DFT results

Compound & Symmetry & Case & measured & Theory & Remark & Result \\
\hline
MgAg4Zn5 & No. 123 & - & - & r2SCAN meta-GGA & - & width of the hyperbolic frequency range 0.00 eV; avg. Im ε_inter for λ from 800 to 2500 nm 26 \\
(10-10) FeNb4S8 surface & No. 194 & a half layer of Nb termination above 2 S, 2 S, FeNb2, 2 S, 2 S, 2 Nb and 2 S & - & r2SCAN meta-GGA & - & magnetization integrated within the sphere around each topmost Fe atom 3.41 Bohr magnetons \\
ZnBe3Te4 & P-43m & Be vacancy & - & HSE06 hybrid DFT & - & (0/1-) CTL above the VBM 0.38 eV; (0/1-) CTL below the CBM 2.33 eV; (1-/2-) CTL above the VBM 0.70 eV; (1-/2-) CTL below the CBM 2.01 eV \\
Mn2Mo3Pt2Ni3 & No. 123 & -1% equibiaxial strain in (110) & - & r2SCAN meta-GGA & doubtful & volume 14 Å^3/atom \\
Ag6SeSF2 & No. 1 & - & - & r2SCAN + SOC & The undoped crystal's own electrons and holes change the coefficient by 10 μV/K or more up to 10¹⁸ per cm³ at 600 K and up to 10¹⁹ at 900 K, and the second set's often at heavier doping and lower temperature too. Those values, of which some even have their sign reversed, hang on the gap, and on giving electrons and holes the same relaxation time. r2SCAN usually makes a gap too narrow. HSE06 gives these bands a gap of 1.28 eV & thermoelectric power of the undoped crystal along its lowest-resistivity direction at 600 K -140 μV K⁻¹; thermoelectric power of the undoped crystal along its lowest-resistivity direction at 900 K -162 μV K⁻¹; zero-doping Seebeck coefficient at 600 K in the second most conductive principal direction -248 μV K⁻¹; zero-doping Seebeck coefficient at 900 K in the second most conductive principal direction -213 μV K⁻¹; undoped Seebeck coefficient along the third-best conducting direction at 600 K -463 μV K⁻¹; undoped Seebeck coefficient along the third-best conducting direction at 900 K -282 μV K⁻¹ \\
Li5WO5 & No. 12 & - & - & HSE06 hybrid DFT & - & maximum magnitude of the atomic-sphere moment μ(W) 0.38 Bohr magnetons \\
BaSrCu4V4O16 & I-42d & - & - & r2SCAN+U & - & ΔEf -2.1 eV atom⁻¹ \\
AuGaTe2 & No. 122 & - & - & DFT-LDA & - & softest optical mode frequency at q = 0 (negative if unstable) 17.20 1/cm \\
BaTaO2N & No. 123 & - & - & r2SCAN meta-GGA & - & size of the Ta NMR quadrupolar coupling CQ 3480 MHz; highest ν_NQR(Ta) 746 MHz; O-site Vzz -3.68 ×10²¹ V/m²; η of the EFG at O 0.71; size of the O NMR quadrupolar coupling CQ 2.28 MHz; highest ν_NQR(O) 0.632 MHz \\
SrGe & No. 63 & - & - & r2SCAN meta-GGA & - & reflectance at a wavelength of 450 nm 45 %; reflectance at a wavelength of 550 nm 39 %; reflectance at a wavelength of 633 nm 38 %; reflectance at a wavelength of 650 nm 38 % \\
X2-Sc2SiO5 & C2/c & at 300 K & thermal conductivity 7.5 W/(m K) (monoclinic C2/c, single crystal, 303 K, undoped) & r2SCAN meta-GGA & - & lattice thermal conductivity (kL) 3.6 W m-1 K-1; monoisotopic lattice thermal conductivity 3.6 W m-1 K-1; lattice thermal conductivity at a crystallite size of 100 nm 2.9 W m-1 K-1; lattice component of thermal diffusivity 1.5 mm²/s; CV/V 2.45 MJ/(m³ K); anharmonic linewidth/frequency (heat-capacity-weighted, %) 2.7 \\
Au/AlAs(001) Schottky junction & - & - & Au on AlAs: Schottky barrier for electrons 1.2 eV (300 K), Schottky barrier for holes 0.96 eV (p-type) & r2SCAN with HSE06 band edges & this method failed a lab check: a barrier's change between two contacts on one III–V crystal; this method failed a lab check: a barrier's change between two nitrides or other such compounds on Si or Ge & n-SBH 1.13 eV; p-SBH 0.87 eV \\